Calculated properties

CrScC₂ [P6₃/mmc]; r2SCAN meta-GGA; states at the Fermi level per eV per atom of its element (Sc 3d): 0.37; states at the Fermi level per eV per atom of its element (Cr 3d): 0.87; states at the Fermi level per eV per atom of its element (C 2p): 0.093